{"compound": "Mg₂ZnO₃", "space_group": "P-3m1", "method": "HSE06", "calculated band gap [eV]": 5.0}
{"compound": "Zr₂Co₂Ag", "space_group": "Immm", "method": "HSEsol", "calculated band gap [eV]": 0.0}
{"compound": "orthorhombic calcium zirconate", "method": "G0W0 with spin-orbit coupling", "calculated band gap [eV]": 6.3}
{"compound": "Ca₄BiTe₂Br", "space_group": "I4/mmm", "method": "HSEsol", "calculated band gap [eV]": 1.7}